Calculated properties

- RhBiSr3O6 (space group R-3c), temp. 600 K: r²SCAN frequency at 50% cumulative lattice thermal conductivity 51 cm⁻¹, frequency at 90% cumulative lattice thermal conductivity 205 cm⁻¹
- InZnAsSe (space group R3m), temp. 600 K: r2SCAN+rVV10 frequency at 50% cumulative lattice thermal conductivity 38 cm⁻¹, frequency at 90% cumulative lattice thermal conductivity 78 cm⁻¹
- Hg3OCl4 (space group P213), temp. 300 K: r²SCAN frequency at 50% cumulative lattice thermal conductivity 15 cm⁻¹, frequency at 90% cumulative lattice thermal conductivity 29 cm⁻¹
- TaMnFeGe (space group F-43m), at 600 K: r²SCAN frequency at 50% cumulative lattice thermal conductivity 103 cm⁻¹, frequency at 90% cumulative lattice thermal conductivity 232 cm⁻¹
- ordered InAs0.25P0.75 (space group P-43m), temp. 600 K: r2SCAN+rVV10 frequency at 50% cumulative lattice thermal conductivity 40 cm⁻¹, frequency at 90% cumulative lattice thermal conductivity 82 cm⁻¹
- YMn3Al4O12 (space group Im-3), at 600 K: r2SCAN+U frequency at 50% cumulative lattice thermal conductivity 85 cm⁻¹, frequency at 90% cumulative lattice thermal conductivity 444 cm⁻¹
- Al2Ca3P4 (space group C2/c), temp. 600 K: r²SCAN frequency at 50% cumulative lattice thermal conductivity 61 cm⁻¹, frequency at 90% cumulative lattice thermal conductivity 212 cm⁻¹
- Be2KB3O7 (space group C2/c), temp. 300 K: r²SCAN frequency at 50% cumulative lattice thermal conductivity 81 cm⁻¹, frequency at 90% cumulative lattice thermal conductivity 493 cm⁻¹
- SmEr3S6 (space group P21/m), at 600 K: r²SCAN frequency at 50% cumulative lattice thermal conductivity 43 cm⁻¹, frequency at 90% cumulative lattice thermal conductivity 101 cm⁻¹
- InCuLa2S5 (space group Cmc21), temp. 300 K: r²SCAN frequency at 50% cumulative lattice thermal conductivity 42 cm⁻¹, frequency at 90% cumulative lattice thermal conductivity 108 cm⁻¹
- Ni2LiP3O10 (space group P21/m), temp. 600 K: r2SCAN+U frequency at 50% cumulative lattice thermal conductivity 72 cm⁻¹, frequency at 90% cumulative lattice thermal conductivity 209 cm⁻¹
- In2BaTe4 (space group Cccm), temp. 300 K: r2SCAN+rVV10 frequency at 50% cumulative lattice thermal conductivity 27 cm⁻¹, frequency at 90% cumulative lattice thermal conductivity 73 cm⁻¹
- PtDySb (space group F-43m), temp. 600 K: r²SCAN frequency at 50% cumulative lattice thermal conductivity 52 cm⁻¹, frequency at 90% cumulative lattice thermal conductivity 132 cm⁻¹
- Ni4Hf3Sb2As2 (space group I-42m), temp. 600 K: r²SCAN frequency at 50% cumulative lattice thermal conductivity 50 cm⁻¹, frequency at 90% cumulative lattice thermal conductivity 111 cm⁻¹
- RhCrGeO6 (space group P42nm), temp. 300 K: r2SCAN+U frequency at 50% cumulative lattice thermal conductivity 102 cm⁻¹, frequency at 90% cumulative lattice thermal conductivity 209 cm⁻¹
- LiAlSe2 (lithium aluminum diselenide) (space group Pna21), temp. 600 K: r²SCAN frequency at 50% cumulative lattice thermal conductivity 37 cm⁻¹, frequency at 90% cumulative lattice thermal conductivity 98 cm⁻¹
- Ca3NbN3 (space group Cmcm), at 600 K: r²SCAN frequency at 50% cumulative lattice thermal conductivity 71 cm⁻¹, frequency at 90% cumulative lattice thermal conductivity 228 cm⁻¹
- ZnCu2O4 (space group I41/amd), temp. 300 K: r²SCAN frequency at 50% cumulative lattice thermal conductivity 95 cm⁻¹, frequency at 90% cumulative lattice thermal conductivity 237 cm⁻¹
- La2P4O13 (space group C2/c), at 300 K: r²SCAN frequency at 90% cumulative lattice thermal conductivity 151 cm⁻¹
- SrB2S4 (space group P21/c), temp. 300 K: r²SCAN frequency at 50% cumulative lattice thermal conductivity 46 cm⁻¹, frequency at 90% cumulative lattice thermal conductivity 300 cm⁻¹
- MnMg4Se5 (space group I-4), temp. 300 K: r2SCAN+rVV10 frequency at 50% cumulative lattice thermal conductivity 41 cm⁻¹, frequency at 90% cumulative lattice thermal conductivity 93 cm⁻¹
- InP3O9 (space group Cc), at 600 K: r²SCAN frequency at 50% cumulative lattice thermal conductivity 47 cm⁻¹, frequency at 90% cumulative lattice thermal conductivity 482 cm⁻¹
- ordered In0.75Ga0.25N (space group Cm), temp. 300 K: r²SCAN frequency at 50% cumulative lattice thermal conductivity 74 cm⁻¹, frequency at 90% cumulative lattice thermal conductivity 155 cm⁻¹
- PaRbCs2Se4 (space group P2/m), temp. 300 K: r2SCAN+rVV10 frequency at 50% cumulative lattice thermal conductivity 55 cm⁻¹, frequency at 90% cumulative lattice thermal conductivity 147 cm⁻¹
- YBS3 (space group P21/c), temp. 300 K: r²SCAN frequency at 50% cumulative lattice thermal conductivity 49 cm⁻¹, frequency at 90% cumulative lattice thermal conductivity 128 cm⁻¹
- Gd2SnI2 (space group P-3m1), at 300 K: r2SCAN+rVV10 frequency at 50% cumulative lattice thermal conductivity 39 cm⁻¹, frequency at 90% cumulative lattice thermal conductivity 99 cm⁻¹
- AuYBa2O6 (space group Fm-3m), temp. 300 K: r²SCAN frequency at 50% cumulative lattice thermal conductivity 85 cm⁻¹, frequency at 90% cumulative lattice thermal conductivity 236 cm⁻¹
- PdSeO3 (palladium(II) selenite) (space group P21/m), temp. 300 K: r2SCAN+rVV10 frequency at 50% cumulative lattice thermal conductivity 51 cm⁻¹, frequency at 90% cumulative lattice thermal conductivity 186 cm⁻¹
- InGeNbO6 (space group P42nm), temp. 600 K: r²SCAN frequency at 50% cumulative lattice thermal conductivity 80 cm⁻¹, frequency at 90% cumulative lattice thermal conductivity 228 cm⁻¹
- GaIrRuTi (space group F-43m), temp. 300 K: r²SCAN frequency at 50% cumulative lattice thermal conductivity 93 cm⁻¹, frequency at 90% cumulative lattice thermal conductivity 197 cm⁻¹
- AgCuZnSnSe4 (space group I-4), at 300 K: r2SCAN+rVV10 frequency at 50% cumulative lattice thermal conductivity 22 cm⁻¹, frequency at 90% cumulative lattice thermal conductivity 77 cm⁻¹
- BiCoZr (space group F-43m), temp. 300 K: r²SCAN frequency at 50% cumulative lattice thermal conductivity 71 cm⁻¹, frequency at 90% cumulative lattice thermal conductivity 162 cm⁻¹